Computed values

monoclinic CuZnGaTe3 [Cm] | r2SCAN | total spin moment per formula unit: 0.00 μB
tetragonal MnSn2 [P4/mmm] | rSCAN (remark: not the ground state) | total spin moment per formula unit: 3.87 μB
cubic TiIrCoAl [F-43m] | PBEsol+SOC (remark: other calculations of this phase find no net moment) | total spin moment per formula unit: 0.99 μB
Ti3ZrCrN5 [Cm] | WC (remark: another spin order may be lower) | total spin moment per formula unit: 1.72 μB
rhombohedral RbGeBr3 [R3c] | r2SCAN | total spin moment per formula unit: 0.00 μB
orthorhombic Sr2CaNiCu2 [Cmcm] | r2SCAN | total spin moment per formula unit: 0.00 μB
tetragonal ScV2Pd4Sb4 [I-42m] | r2SCAN | total spin moment per formula unit: 0.00 μB
hexagonal CoAg [P-6m2] | optB86b-vdW (remark: another spin order may be lower) | total spin moment per formula unit: 1.69 μB
monoclinic RbSr3Cu11AuO16 [Cm] | HSE06 | total spin moment per formula unit: 1.00 μB
rhombohedral Ag2Y2CdTe5 [R3m] | PBE | total spin moment per formula unit: 0.00 μB
Ba2NiWO6 [Fm-3m] | RPBE (remark: in its own antiferromagnetic order) | total spin moment per formula unit: 0.00 μB
tetragonal Co2Ni3Ru [P4/mmm] | LDA (remark: another spin order may be lower) | total spin moment per formula unit: 5.15 μB
Mg2HgZn2Se5 [C2] | r2SCAN+rVV10 | total spin moment per formula unit: 0.00 μB
rhombohedral LaBi2O4Cl [R-3m] | r2SCAN | total spin moment per formula unit: 0.00 μB
orthorhombic Tl2SiTe4 [Pnma] | r2SCAN+rVV10 | total spin moment per formula unit: 0.00 μB
hexagonal FeCoSn2 [P6/mmm] | LDA (remark: another spin order may be lower) | total spin moment per formula unit: 1.61 μB
AuMn [Pm-3m] | BLYP (remark: not the ground state) | total spin moment per formula unit: 4.15 μB
monoclinic MnGaF6 [P2/m] | r2SCAN+U (remark: the magnetic order is undecided) | total spin moment per formula unit: 4.0 μB
monoclinic Cs3AsF6 [C2/m] | r2SCAN | total spin moment per formula unit: 0.00 μB
orthorhombic W2BeB [Amm2] | r2SCAN | total spin moment per formula unit: 0.00 μB
ScZr5Ru8Bi2 [P4/mmm] | r2SCAN+rVV10 | total spin moment per formula unit: 0.00 μB
La4Ga2O9 [P21/c] | PBEsol | total spin moment per formula unit: 0.00 μB
monoclinic MgCuF4 [P21/c] | MVS | total spin moment per formula unit: 1.00 μB
UAsTe [P4/nmm] | HSE06 | total spin moment per formula unit: 2.14 μB
Ti5NbC5 [Cm] | r2SCAN | total spin moment per formula unit: 0.00 μB
CaAl2SiS6 [Cmce] | PBEsol | total spin moment per formula unit: 0.00 μB
hexagonal VWSe2Te2 [P-6m2] | PBEsol (remark: another spin order may be lower) | total spin moment per formula unit: 0.96 μB
orthorhombic K3BaSbTe [Pmma] | r2SCAN+rVV10 | total spin moment per formula unit: 0.00 μB
cubic VMn2Co [Fm-3m] | LDA (remark: doubtful) | total spin moment per formula unit: 4.59 μB
tetragonal SmRuSi [P4/nmm] | TPSS (remark: other calculations of this phase find no net moment) | total spin moment per formula unit: 6.04 μB
orthorhombic K2FeCl5·H2O [Pnma] | r2SCAN+U | total spin moment per formula unit: 0.00 μB
triclinic TlMgFe2Cl8 [P-1] | r2SCAN+U+rVV10 | total spin moment per formula unit: 9.0 μB